First-principles data

Calculations on Na$_{2}$AgInI$_{6}$ (space group R3, No. 146) with r²SCAN+rVV10 yield a nearest-neighbour Ag–I distance of 2.76 angstrom, a nearest-neighbour In–I distance of 2.87 angstrom and a nearest-neighbour Na–I distance of 3.09 angstrom.

With r²SCAN+rVV10, we obtain for ordered Ba$_{0.5}$Sr$_{0.5}$RhSi (space group P4mm, No. 99) a nearest-neighbour Rh–Si distance of 2.37 angstrom, a nearest-neighbour Sr–Si distance of 3.24 angstrom and a nearest-neighbour Ba–Si distance of 3.37 angstrom.

Calculations on Ca$_{4}$CuZn$_{3}$ (space group Pmm2, No. 25) with r²SCAN yield a nearest-neighbour Cu–Zn distance of 2.50 angstrom, a nearest-neighbour spacing d(Zn–Zn) of 2.57 angstrom, a nearest-neighbour Ca–Cu distance of 3.04 angstrom and a nearest-neighbour Ca–Zn distance of 3.07 angstrom.

Calculations on Bi2CuPtO6 (space group P21/c) with r²SCAN+U yield a nearest-neighbour Cu–O distance of 1.96 angstrom, a nearest-neighbour Pt–O distance of 2.02 angstrom and a nearest-neighbour Bi–O distance of 2.25 angstrom.

With r²SCAN, we obtain for NbPd$_{4}$Zn$_{5}$ (space group P4/mmm, No. 123) a nearest-neighbour Pd–Zn distance of 2.62 angstrom and a nearest-neighbour Nb–Zn distance of 2.82 angstrom.

With r²SCAN, we obtain for ordered In$_{0.5}$Al$_{0.5}$F$_{2}$ (space group C2/c, No. 15) a nearest-neighbour Al–F distance of 1.77 angstrom and a nearest-neighbour In–F distance of 2.50 angstrom.

Calculations on IrPdSb (space group P2$_{1}$/m, No. 11) with r²SCAN yield a nearest-neighbour Pd–Sb distance of 2.60 angstrom and a nearest-neighbour Ir–Sb distance of 2.63 angstrom.

With r²SCAN, we obtain for ScHfRh$_{2}$ (space group P4/mmm, No. 123) a nearest-neighbour Hf–Rh distance of 2.80 angstrom and a nearest-neighbour Sc–Rh distance of 2.80 angstrom.

With r²SCAN, we obtain for BaGeSi (space group P$\bar{6}$m2, No. 187) a nearest-neighbour Ge–Si distance of 2.50 angstrom and a nearest-neighbour Ba–Ge distance of 3.53 angstrom.

With r²SCAN+rVV10, we obtain for Cs$_{2}$PuI$_{2}$Cl$_{4}$ (space group C2/m, No. 12) a nearest-neighbour Pu–Cl distance of 2.59 angstrom, a nearest-neighbour Pu–I distance of 2.98 angstrom and a nearest-neighbour Cs–Cl distance of 3.70 angstrom.

With r²SCAN, we obtain for VCrAlC (space group P$\bar{6}$m2, No. 187) a nearest-neighbour Cr–C distance of 1.98 angstrom, a nearest-neighbour V–C distance of 2.01 angstrom, a nearest-neighbour Cr–Al distance of 2.68 angstrom and a nearest-neighbour V–Al distance of 2.72 angstrom.

With r²SCAN, we obtain for RuIr5 (space group P4/mmm) a nearest-neighbour Ru–Ir distance of 2.69 angstrom and a nearest-neighbour spacing d(Ir–Ir) of 2.71 angstrom.

With r²SCAN+rVV10, we obtain for RbPtUTe$_{3}$ (space group Cmcm, No. 63) a nearest-neighbour Pt–Te distance of 2.64 angstrom, a nearest-neighbour U–Te distance of 3.01 angstrom and a nearest-neighbour Rb–Te distance of 3.59 angstrom.

With r²SCAN+rVV10, we obtain for C$_{9}$H$_{6}$CoN$_{6}$O$_{2}$ (space group C2/m, No. 12) a nearest-neighbour C–H distance of 1.08 angstrom, a nearest-neighbour spacing d(N–N) of 1.15 angstrom, a nearest-neighbour C–O distance of 1.26 angstrom, a nearest-neighbour C–N distance of 1.31 angstrom, a nearest-neighbour spacing d(C–C) of 1.39 angstrom and a nearest-neighbour Co–O distance of 2.04 angstrom.

Calculations on TaWMo$_{2}$ (space group Imm2, No. 44) with r²SCAN yield a nearest-neighbour spacing d(Mo–Mo) of 2.74 angstrom, a nearest-neighbour W–Mo distance of 2.74 angstrom and a nearest-neighbour Ta–Mo distance of 2.76 angstrom.

Calculations on CuAgZn4 (space group P4/mmm) with r²SCAN yield a nearest-neighbour Cu–Zn distance of 2.53 angstrom, a nearest-neighbour spacing d(Zn–Zn) of 2.62 angstrom and a nearest-neighbour Ag–Zn distance of 2.74 angstrom.

Calculations on Tl$_{2}$InVBr$_{6}$ (space group P$\bar{1}$, No. 2) with r²SCAN+U+rVV10 yield a nearest-neighbour V–Br distance of 2.54 angstrom, a nearest-neighbour In–Br distance of 3.13 angstrom and a nearest-neighbour Tl–Br distance of 3.32 angstrom.

With r²SCAN+rVV10, we obtain for Cs$_{2}$HgPdCl$_{6}$ (space group I4/mmm, No. 139) a nearest-neighbour Pd–Cl distance of 2.32 angstrom, a nearest-neighbour Hg–Cl distance of 2.36 angstrom and a nearest-neighbour Cs–Cl distance of 3.70 angstrom.

With r²SCAN+U, we obtain for Rb$_{2}$NpF$_{8}$ (space group I4/mmm, No. 139) a nearest-neighbour Np–F distance of 2.12 angstrom and a nearest-neighbour Rb–F distance of 2.86 angstrom.

Calculations on LaPd2Cu3 (space group Cmmm) with r²SCAN yield a nearest-neighbour spacing d(Cu–Cu) of 2.44 angstrom, a nearest-neighbour Pd–Cu distance of 2.60 angstrom and a nearest-neighbour La–Cu distance of 3.06 angstrom.

With r²SCAN+U, we obtain for iron(II) dithionate (space group P$\bar{1}$, No. 2) a nearest-neighbour S–O distance of 1.46 angstrom and a nearest-neighbour Fe–O distance of 2.06 angstrom.

With r²SCAN+rVV10, we obtain for C$_{14}$H$_{10}$CdN$_{12}$S$_{2}$ (space group C2/c, No. 15) a nearest-neighbour C–H distance of 1.08 angstrom, a nearest-neighbour C–N distance of 1.17 angstrom, a nearest-neighbour C–S distance of 1.63 angstrom and a nearest-neighbour Cd–N distance of 2.29 angstrom.

Calculations on CsBaTa$_{6}$Cl$_{18}$ (space group P$\bar{3}$1c, No. 163) with r²SCAN+rVV10 yield a nearest-neighbour Ta–Cl distance of 2.44 angstrom, a nearest-neighbour Ba–Cl distance of 3.07 angstrom and a nearest-neighbour Cs–Cl distance of 3.53 angstrom.

Calculations on grumiplucite (Bi2HgS4) (space group C2/m) with r²SCAN+rVV10 yield a nearest-neighbour Hg–S distance of 2.36 angstrom and a nearest-neighbour Bi–S distance of 2.62 angstrom.